With r2SCAN, we obtain for Al3CrRh4 (#47) a formation enthalpy of -0.91 eV per atom. With r2SCAN, we obtain for Si4Ti5 (#92) (at T = 300 K) a 50% thermal conductivity accumulation frequency of 90 cm-1 and a 90% thermal conductivity accumulation frequency of 153 cm-1. Calculations on B6Hf2Ni21 (#225) with r2SCAN yield an absolute ratio of negative- to positive-Grüneisen mode contributions to thermal expansion at 300 K, calculated with r²SCAN of 0.00 % and a r2SCAN full-QHA average linear CTE at 300 K of 9.8 ×10⁻⁶ K⁻¹. Calculations on a tellurium self-interstitial in Al2SiTe (#122) with r2SCAN+rVV10 with HSE06 band edges yield a (0/2+) level relative to the valence band maximum of 0.45 eV, a (0/2+) level's depth below the conduction band minimum of 1.13 eV, a (2−/0) level relative to the valence band maximum of 1.44 eV and a (2−/0) level's depth below the conduction band minimum of 0.14 eV.